DFT results

V4 W1 Zr1 (F-43m) (under an applied pressure of 3 GPa) was studied in DFT-HSE06, where its lowest Γ-point phonon frequency excluding acoustic modes (imaginary reported as negative) equals 160.6 cm-1.